At the r2SCAN level, Rb5PaO5 in C2/c shows an electron density-of-states effective mass of 0.78 m_e, a conduction band effective density of states Nc at room temperature of 1.7e+19 per cm³, a spacing of the two lowest CBs of 0.29 eV, an effective mass (holes) of 3.7 m_e, a mdh* of 4.7 m_e and an effective density of states for holes at room temperature of 2.5e+20 per cm³.
According to HSE06, Ba3S5Si in I4/mcm, No. 140 has a calculated bandgap energy of 3.1 eV.
According to HSE06+BSE, Na2NbO4Tl in I-42m, No. 121 (-3% biaxial strain in the (001) plane) has a binding energy Eb of the lowest-energy direct exciton of 0.566 eV, a first bright exciton energy EX of 3.973 eV and a refractive index n at 589 nm with electron-hole interaction of 2.191.
At the r2SCAN+rVV10 level, AsFrRb2 in Cmcm, No. 63 shows an optical reflectivity R at 450 nm of 25 %, an optical reflectivity R at 550 nm of 23 %, an optical reflectivity R at 633 nm of 28 % and an optical reflectivity R at 650 nm of 28 %.
At the r2SCAN level, B2 TmMg in Pm-3m shows a G of 27.7 GPa, a Young's modulus (Y) of 69.3 GPa, a transverse contraction ratio of 0.25, a calculated density of 6.10 g/cm^3, a K of 46.8 GPa and a universal anisotropy index A^U of 3.2.
At the r2SCAN level, AsGd2O8V in I-4m2, No. 119 (at 600 K) shows a cubic anharmonic force as a percentage of the harmonic force at classical thermal displacements of 21, a percent 4-phonon contribution to τ⁻¹ of heat-carrying phonons of 10 and a Wigner coherence term as a percentage of total κL of 11.
According to r2SCAN+rVV10, BrI5Rb6 in C2/m, No. 12 has an average electron effective mass of 0.35 m_e.
According to r2SCAN + SOC, Fe4TaZr3 in P4/mmm, No. 123 has a magnetocrystalline anisotropy constant of 1.19 MJ/m³ and an anisotropy energy E_ani of 0.23 meV per magnetic atom.
At the r2SCAN level, Al3CoCuNiZr3 in P-6, No. 174 (remark: metallic, and in good metals electrons carry most of the heat) shows a bulk-to-shear modulus ratio of 1.80, a longitudinal elastic wave velocity (vl) of 6.26 km s⁻¹, a transverse sound velocity of 3.53 km s⁻¹, a vm of 3.93 km s⁻¹, a Debye temp. of 464 K and a lower limit of lattice thermal conductivity of 1.2 W/m·K.
According to r2SCAN+U, FeLiO6Si2 clinopyroxene in P21/c, No. 14 (at 600 K) has a κL of 2.8 W/m·K, a κL (isotopically pure) of 2.8 W/m·K, a lattice thermal conductivity at a grain size of 100 nm of 2.6 W/m·K, a lattice thermal diffusivity of 0.82 mm²/s, a volumetric heat capacity at constant volume of 3.48 MJ/(m³ K) and a Cv-weighted anharmonic phonon linewidth as % of frequency of 5.5.
According to r2SCAN+rVV10, the P63/mmc GaSe(0001)/I41/amd ScVO4(101) interface has a W_sep of 0.362 J m-2, a d_min (film–substrate) of 2.97 angstrom and an interfacial dipole of -0.163 eV.
At the r2SCAN+rVV10 level, CaI8Na6 in Fm-3m, No. 225 shows a nearest-neighbour Ca–I distance of 3.14 angstrom and a nearest-neighbour Na–I distance of 3.19 angstrom.
At the r2SCAN level, InTi2Zr in P4/mmm, No. 123 shows an average imaginary part of the interband relative permittivity (800–2500 nm) of 41.
At the r2SCAN level, alpha-phosphorus(V) nitride in C2/c, No. 15 (at 300 K) shows a frequency at which the normalised accumulated lattice thermal conductivity reaches 50% of 150 cm^-1 and a frequency at which the normalised accumulated lattice thermal conductivity reaches 90% of 407 cm^-1.
At the r2SCAN+rVV10 level, C4H8N2O3 in P21/c, No. 14 shows an E above hull of 118 meV per atom, an atomisation energy per atom of 4.53 eV per atom and a calculated density of 1.61 g/cm^3.
At the r2SCAN+rVV10 level, SnGe2TeSe2 in Cmc21 shows a main component Vzz of the EFG tensor at Sn of 5.98 ×10²¹ V/m², a (Vxx − Vyy)/Vzz at the Sn site of 0.25, a main component Vzz of the EFG tensor at Ge of -4.50 ×10²¹ V/m², a (Vxx − Vyy)/Vzz at the Ge site of 0.52, a magnitude of CQ(Ge) of 21.3 MHz and a highest-frequency Ge NQR line of 3.47 MHz.
According to optPBE-vdW, Fe3Zn in R-3m, No. 166 has a volume of 12 Å3/atom.
According to r2SCAN+rVV10 with HSE06 band edges, P63/mmc YCuO2(10-10) on P-1 HfZrO4(001) [baddeleyite (001)] has a valence-band offset (YCuO2 minus HfZrO4) of 1.22 eV and a conduction-band offset (YCuO2 minus HfZrO4) of -0.22 eV.
At the r2SCAN level, Ga10PtSr2 in I4/mmm, No. 139 shows an imaginary part of the dielectric constant due to interband transitions at 0.5 eV of 55, an imaginary part of the dielectric constant due to interband transitions at 0.75 eV of 51, an imaginary part of the dielectric constant due to interband transitions at 1 eV of 33, an imaginary part of the dielectric constant due to interband transitions at 1.25 eV of 26, an imaginary part of the dielectric constant due to interband transitions at 1.5 eV of 18 and an imaginary part of the dielectric constant due to interband transitions at 2 eV of 20.
At the r2SCAN+rVV10 level, GeInTe3 in P21/m, No. 11 shows a bare conduction-electron plasma energy Ep of 2.29 eV, a lowest bare plasma energy over all polarisations of 1.54 eV, a first (lowest) plasmon energy of 15.58 eV, a solar absorptance αs (opaque) of 55 %, a luminous transmittance T_lum for a 10 nm thin film of 28 % and an energy width ΔE of the hyperbolic window of 0.00 eV.
According to r2SCAN, Au2Cd2CuInY3 in Amm2, No. 38 has a Re εr at 633 nm wavelength of -5.3 and an imaginary part of the dielectric function at 633 nm of 20.
According to r2SCAN, Li2Mg6Pd in P-3m1, No. 164 has a main component Vzz of the EFG tensor at Li of 0.00 ×10²¹ V/m², a main component Vzz of the EFG tensor at Pd of -0.23 ×10²¹ V/m², a (Vxx − Vyy)/Vzz at the Pd site of 0.00, a magnitude of CQ(Pd) of 3.66 MHz and a highest-frequency Pd NQR line of 1.10 MHz.
At the r2SCAN level, CrMoVW2 in P21/m, No. 11 shows an elastic stiffness C11 of 409 GPa, an elastic stiffness C12 of 149 GPa, an elastic stiffness C13 of 163 GPa, an elastic stiffness C22 of 400 GPa, an elastic stiffness C23 of 185 GPa and an elastic stiffness C33 of 377 GPa.
According to r2SCAN+rVV10, NiRu3Sb12 in R-3 has a nickel 3d occupation number per atom of 8.9, a centre of gravity of the occupied Ni 3d states with respect to the Fermi energy of -2.11 eV, a ruthenium 4d occupation number per atom of 7.7, a centre of gravity of the occupied Ru 4d states with respect to the Fermi energy of -1.85 eV, an antimony 5s occupation number per atom of 1.7 and a centre of gravity of the occupied Sb 5s states with respect to the Fermi energy of -8.99 eV.
At the r2SCAN level, Co2La7Zn2 in Cmmm, No. 65 shows a density of states at the Fermi level of 1.14 per eV per atom.
At the r2SCAN+U level, Ag2B2MnO6 in R-3, No. 148 shows a bulk-to-shear modulus ratio of 3.30, a longitudinal elastic wave velocity (vl) of 5.71 km s⁻¹, a transverse sound velocity of 2.65 km s⁻¹, a vm of 2.99 km s⁻¹, a Debye temp. of 406 K and a lower limit of lattice thermal conductivity of 1.3 W/m·K.
At the r2SCAN+U level, CoMgO6Y2 in P21/c, No. 14 shows a me*[010] of 3.4 m_e, an electron effective mass m* along a direction tilted 19° from the reciprocal axis a* of 3.6 m_e and an effective mass of electrons at an angle of 19° to the crystallographic c axis of 34 m_e.
At the HSE12+SOC level, Au2In in I4/mmm shows a calculated bandgap energy of 0.0 eV.
At the r2SCAN+rVV10 with HSE06 band edges level, Cmcm CaSO4(001) on F-43m SiGe(110) shows a valence-band offset (CaSO4 minus SiGe) of -4.19 eV and a conduction-band offset (CaSO4 minus SiGe) of 3.02 eV.
At the HSE06 level, Ba on Ga's site in wurtzite GaN in P63mc (remark: further charges may be stable) shows a donor level (+/0) above Ev of 0.35 eV, a donor level (+/0) below Ec of 2.84 eV, an acceptor level (0/-) above Ev of 1.23 eV and an acceptor level (0/-) below Ec of 1.97 eV.
At the PBEsol+DMFT level, AlCTaTi in P-6m2, No. 187 shows a largest paramagnetic-state d-shell local moment at long times of 0.053 Bohr magnetons, a max. instantaneous d moment of 1.550 Bohr magnetons and a m*/m_band of 1.069.
At the r2SCAN+U shifted to the HSE06 gap level, V4O3F9 in P1 shows a static refractive index n(0) of 1.80, an electronic contribution to the dielectric constant of 3.25, an index of refraction at 589 nm of 1.87, a long-wavelength birefringence of 0.286, a birefringence Δn at 589 nm of 0.365 and an Abbe value of 12.